DFT results

We ran WC on ZnSc2In (Pmmm) and found that its volume per atom is 19.7 A^3/atom.
When B₆As₅Sb (Pm) is calculated with GGA-PBEsol, the volume per atom is 14.3 A^3/atom.
We ran r²SCAN on AgZnSb (P-43m) and found that its E_form is 0.04 eV atom⁻¹.
We ran r²SCAN on Ca₃Ge₂As₄ (P2₁/c) and found that its bulk-to-shear modulus ratio is 1.41, its longitudinal acoustic velocity is 4.84 km/s, its speed of sound (transverse waves) is 2.92 km/s, its average acoustic velocity is 3.23 km/s, its Debye temperature θ_D is 331 K and its minimum phonon thermal conductivity is 0.70 W m⁻¹ K⁻¹.